First-principles data

formula, symmetry, system, theory, theoretical Kane parameter Ep for the transition across the lowest direct bandgap [eV]
freieslebenite PbAgSbS3, -, "gap: HSE06, wavelength: 589, thickness: 500", r2SCAN+rVV10, 0.19
ordered Cd0.5Zn0.5Te, "I-42d, tetragonal", -, r2SCAN+rVV10, 13.52